Na$_7$Al$_3$O$_8$ in P$\bar{1}$, conduction-band electrons
functional: r2SCAN with spin–orbit coupling
maximum PF/τ at 300 K: 2.7 ×10¹⁰ W/(m K² s)
maximum PF/τ at 600 K: 7.7 ×10¹⁰ W/(m K² s)
maximum PF/τ at 900 K: 14 ×10¹⁰ W/(m K² s)